DFT results

- hexagonal Mo$_{13}$P$_9$Sc (P$\bar{6}$m2): r²SCAN number of 3d electrons per scandium atom in filled states 1.8, mean energy of the filled scandium 3d states measured from the Fermi level -2.80 eV, number of 4d electrons per molybdenum atom in filled states 5.4, mean energy of the filled molybdenum 4d states measured from the Fermi level -3.14 eV, number of 3p electrons per phosphorus atom in filled states 3.4, mean energy of the filled phosphorus 3p states measured from the Fermi level -5.20 eV